DFT results

We ran DFT (r2SCAN) on Ti4N5 (I4/m) and found that its bandwidth of hyperbolic dispersion is 0.00 eV and its average interband ε₂ between 800 and 2500 nm is 7.8.